Simulation summary

Within r2SCAN+rVV10, Ag2BeSiS4 in #7 is found to have a net spin moment of 0.00 μB per atom.
MgLu2B6 in #191 was studied in r2SCAN meta-GGA, where its DOS within ~0.4 eV of EF equals 0.224 states/eV per atom, its Voigt–Reuss–Hill shear modulus equals 169.0 GPa, its Young's modulus E in the Hill approximation equals 382.1 GPa, its second-order elastic constant C11 equals 443.5 GPa, its second-order elastic constant C12 equals 52.71 GPa and its second-order elastic constant C13 equals 49.84 GPa.
Pb2C in I-4m2 was studied in DFT-LDA, where its frequency of the lowest Γ-point optical mode (negative values denote imaginary frequencies) equals 24.82 cm^-1.
The point defect Nd_Ca in Ca4AsPO in #107 (site 2a at 0 0 0.35) was studied in r2SCAN with HSE06 band edges (remark: 4f levels left out), where its charge-state transition level (1+/0) referenced to the VBM equals 1.95 eV and its charge-state transition level (1+/0) under the CBM equals 0.08 eV.
Sb2SiTe4 in R-3m was studied in HSE06 hybrid DFT, where its computed lowest direct bandgap equals 0.44 eV, its computed fundamental gap including spin–orbit effects equals 0.09 eV and its computed minimum direct band gap with spin-orbit coupling equals 0.09 eV.
Within r2SCAN+rVV10, C13H11ClN2O2 in #2 is found to have a volume per atom of 10.0 Å3/atom.
Pd2RhS4 in #74 was studied in r2SCAN meta-GGA, where its mean Bader charge on palladium atoms equals 0.44 e, its mean Bader charge on rhodium atoms equals 0.61 e and its mean Bader charge on sulfur atoms equals -0.37 e.
SrYAl in Cmcm was studied in r2SCAN meta-GGA, where its ε″ (interband, 3 eV) equals 5.8 and its ε″ (interband, 5 eV) equals 4.4.
Mg2PtBi in #123 was studied in r2SCAN meta-GGA, where its L* (CIELAB colour) equals 91, its CIELAB red-green coordinate a* equals -3, its b* (CIELAB color) equals 9 and its C* (CIELAB color) equals 9.
Fr2In2As2O in #12 was studied in r2SCAN+rVV10, where its volume per atom equals 30.3 Å3/atom.
Within PBEsol+DMFT, MgLaNi2Al2 in P-3m1 is found to have a largest lasting magnetic moment of any d shell in the paramagnetic regime of 0.052 Bohr magnetons, a largest instantaneous d-shell moment m_inst of 0.945 Bohr magnetons and a quasiparticle mass enhancement 1/Z of 1.111.
Within r2SCAN-L, ZrTi2SnS8 in #156 (remark: doubtful: it includes the strain energy of another functional's geometry) is found to have a ΔHf of -1.28 eV per atom.
Within r2SCAN + spin-orbit coupling, Mn2Ni9Bi in P4/mmm is found to have a spin-only magnetisation of 0.97 T.
VNi in P4/mmm was studied in DFT-LDA, where its frequency of the lowest Γ-point optical mode (negative values denote imaginary frequencies) equals 208.4 cm^-1.
An isolated sheet of Mg2SeI2 in #164 (2 layers) was studied in HSE06+D3, where its energy of cleavage equals 0.16 J/m².
Within r2SCAN+U, TaWO5 in #15 is found to have a Vzz(Ta) of 37.4 ×10²¹ V/m², an EFG asymmetry parameter η at the Ta site of 0.60, an absolute value of the nuclear quadrupole coupling constant of tantalum of 2870 MHz, a highest Ta NQR frequency of 592 MHz, a Vzz(W) of 28.1 ×10²¹ V/m² and an EFG asymmetry parameter η at the W site of 0.37.
C7H6N2O2S in #33 was studied in r2SCAN+rVV10 shifted to the HSE06 gap, where its zero-frequency electronic refractive index equals 1.87, its high-frequency dielectric constant ε∞ equals 3.50, its index of refraction n for 589 nm light equals 1.97, its birefringence Δn at long wavelengths equals 0.115, its double refraction for 589 nm light equals 0.117 and its E_onset (direct absorption, α = 1/μm) equals 2.66 eV.
Within HSE06 hybrid DFT, WO(SO4)2 in #14 is found to have a computed lowest direct bandgap of 5.49 eV, a computed fundamental gap including spin–orbit effects of 5.35 eV and a computed minimum direct band gap with spin-orbit coupling of 5.40 eV.
Rb4KH5 in R-3m was studied in r2SCAN meta-GGA, where its frequency of the lowest Γ-point optical mode (negative values denote imaginary frequencies) equals 34.09 cm^-1, its ε∞ (isotropic average) equals 2.632, its direction-averaged n(0) equals 1.622 and its linear birefringence (e-ray index minus o-ray index) equals 0.001.
EuRh3B2 in #191 was studied in r2SCAN meta-GGA, where its density of states at the Fermi level equals 0.42 per eV per atom.
NaBaTaSe4 in P21/m was studied in r2SCAN+rVV10, where its volume per atom equals 30.0 Å3/atom.
Within r2SCAN shifted to the HSE06 gap, Bi2ZnO5 in Pbca is found to have a computed absorption onset energy minus bandgap of 0.43 eV, an E_onset (direct absorption, α = 10/μm) of 2.53 eV, a direct-transition absorption coefficient α(589 nm) of 2.0 per μm and an ideal PCE at 0.5 μm absorber thickness (direct transitions only) of 19.8 %.
The (11-24) facet of LiNiGe in #194 (no spin) was studied in r2SCAN meta-GGA, where its vacuum work function equals 3.85 eV.
Within r2SCAN meta-GGA, the amorphous SiO2/largely crystalline HfO2 stack with an Ga–Nb oxide layer, 50% Ga and 50% Nb (remark: a learned potential made the glass) is found to have a ΔVT of -0.053 V, a thickness increase of 2.757 angstrom and a (E − E_crystalline oxide) per cation of 0.173 eV.
Within HSE06 hybrid DFT, VIr5 in #123 (remark: without LO-TO splitting) is found to have a highest-frequency Γ mode without LO–TO splitting of 287 cm^-1.
Within HSE06 hybrid DFT, Li2LaBiTe4 in P2/m is found to have a computed smallest direct gap of 1.985 eV and a reciprocal of the direction-averaged inverse hole effective mass of 0.269 m0.
Within r2SCAN meta-GGA, AgMg2WO6 in #1 (at 600 K) is found to have a frequency at 50% cumulative lattice thermal conductivity of 52 cm^-1 and a frequency at 90% cumulative lattice thermal conductivity of 150 cm^-1.
CeAg2Br8 in #12 was studied in r2SCAN+rVV10, where its occupied Br 4p band centre relative to the VBM equals -1.95 eV.
SrSn in #62 was studied in r2SCAN meta-GGA (remark: metallic, and in good metals electrons carry most of the heat), where its B/G equals 1.47, its speed of longitudinal sound waves equals 3.74 km s⁻¹, its S-wave velocity VS equals 2.23 km s⁻¹, its average elastic wave velocity vm equals 2.47 km s⁻¹, its characteristic Debye temperature Θ equals 225 K and its minimum lattice thermal conductivity κ_min equals 0.43 W/(m K).
V3Rh5 in #38 was studied in r2SCAN meta-GGA, where its vanadium 3d occupation number per atom equals 3.8, its centre of gravity of the occupied V 3d states with respect to the Fermi energy equals -1.96 eV, its rhodium 4d occupation number per atom equals 8.2 and its centre of gravity of the occupied Rh 4d states with respect to the Fermi energy equals -3.16 eV.
Ti3O in #65 was studied in r2SCAN meta-GGA, where its mean Bader basin volume V_Bader of Ti equals 14.5 Å^3 and its mean Bader basin volume V_Bader of O equals 9.8 Å^3.
Ca4BiAsI2 in #10 was studied in r2SCAN+rVV10, where its absolute value of the nuclear quadrupole coupling constant of arsenic equals 25.5 MHz and its highest As NQR frequency equals 14.1 MHz.